{"compound": "Hf2SnS4Se2", "space_group": "P3m1", "system": "at 0.5 GPa", "method": "OFR2", "hole conductivity effective mass (directional harmonic mean) [mₑ]": 0.332}
{"compound": "beta-ZnP2", "space_group": "P21/c", "system": "O on P's site, site 4e at 0.08 0.74 0.89", "method": "HSE06", "zero-phonon line for hole capture in charge state -1 [eV]": 0.97, "relaxation energy for hole capture in charge state -1 [eV]": 0.38, "avg. phonon energy (h⁺ capture at q = -1) [meV]": 22, "lower-bound estimate of the Huang–Rhys parameter S for hole trapping in charge state -1": 16.9, "ΔE_b (classical, nonradiative hole capture, q = -1) [eV]": 0.23, "PL peak position for radiative hole capture by the -1 charge state [eV]": 0.59}
{"compound": "LaTe3", "space_group": "Cmcm", "method": "vdW-DF2", "E_f [eV per atom]": -1.05}
{"compound": "Mg5Rh6Te", "space_group": "Cmmm", "method": "r2SCAN", "DOS at the Fermi level [per eV per atom]": 0.24}
{"compound": "Li2GeO3", "space_group": "Cmc21", "system": "F atom occupying an O lattice site, site 8b at 0.15 0.18 0.4, in the growth that favours it most", "method": "r²SCAN with HSE06 band edges", "defect formation energy with E_F halfway between the VBM and CBM [eV]": 0.59}
{"compound": "SrPdAuSi2", "space_group": "I-4m2", "system": "-1.2% uniaxial strain along [110]", "method": "rev-vdW-DF2", "V/N [Å³/atom]": 19.1}
{"compound": "magnesium bromide (0001) on top of lithium oxide (111)", "method": "r²SCAN+rVV10 with HSE06 band edges", "valence band offset of MgBr2 with respect to Li2O [eV]": -2.91, "conduction band offset of MgBr2 with respect to Li2O [eV]": -4.12}
{"compound": "Li2NiO3", "space_group": "C2/m", "system": "Co substituting for Ni, 1 in 12", "method": "LDA+U", "net spin magnetic moment per cell [Bohr magnetons]": 1, "largest on-site spin moment [Bohr magnetons]": 0.885}
{"compound": "Ru2RhNi2Ti5", "space_group": "R-3m", "method": "PBEsol", "E_f [eV per atom]": -0.59}
{"compound": "Pt2PoSe3", "space_group": "C2/m", "method": "r²SCAN+rVV10", "avg. Bader charge (Pt) [e]": -0.01, "avg. Bader charge (Po) [e]": 0.48, "avg. Bader charge (Se) [e]": -0.15}
{"compound": "AgPtIO6", "space_group": "P-31c", "method": "r2SCAN", "n-type DOS effective mass [mₑ]": 0.63, "effective conduction band density of states (300 K) [cm⁻³]": 1.3e+19, "energy separation to the next conduction band [eV]": 0.77, "effective mass of a hole (m*_h) [mₑ]": 2.0, "hole DOS effective mass [mₑ]": 4.0, "VB effective density of states at room temperature [cm⁻³]": 2e+20}
{"compound": "CaMgCdF6", "space_group": "P42nm", "method": "r2SCAN", "basal-plane hole effective mass [mₑ]": 2.0, "hole effective mass along [001] [mₑ]": 48}
{"compound": "CaDy16HfSe8S19", "space_group": "Cm", "method": "r2SCAN", "E_f [eV per atom]": -2.27}
{"compound": "monoclinic HfO2", "space_group": "P21/c", "system": "vacancy–Ti defect pair (Vac_Hf–Ti_Hf)", "method": "r2SCAN", "remark": "Ti_Hf–v_Hf(-4) may not be converged; some electrons of Ti_Hf–v_Hf(-5) may be the host's own; Ti_Hf–v_Hf(-5) may not be converged; Ti_Hf–v_Hf can rearrange into a lower defect", "(4-/5-) transition level above the valence band [eV]": 4.39}
{"compound": "CsU(PO4)2", "space_group": "C2/m", "method": "r²SCAN+U", "E_above_hull [meV per atom]": 0.0, "calculated density [g/cc]": 4.18}
{"compound": "Hf2Ti", "space_group": "P63/mmc", "method": "r2SCAN", "V/N [Å³/atom]": 20.6}